DFT results

* Co2NbTa3Si4 [C2]: r2SCAN meta-GGA conventional cell volume 277.4 Å³, number of formula units Z 2, volume per atom 13.87 Å³
* TlSe-type GaInTe2: r2SCAN meta-GGA conventional cell volume 494.8 Å³, number of formula units Z 4, volume per atom 30.92 Å³
* Al2Cu2Co [I4/mmm]: r2SCAN meta-GGA conventional cell volume (Z = 2) 130.4 Å³
* FeRu2Si [Fm-3m]: DFT (PBE) conventional cell volume 205.7 Å³, number of formula units Z 4